Computed values

Calculations on Heusler Ru$_{2}$MnGa with DFT (r2SCAN) yield a relative volume increase due to zero-point motion of 0.41 % of volume, a mean atomic volume V$_{at}$ (T = 300 K) of 13.35 A^3/atom, a density ρ at T = 300 K of 10.17 g/cm^3, a static bulk modulus of 223 GPa, a K(T = 0 K) of 219 GPa and a K(T = 300 K) of 214 GPa.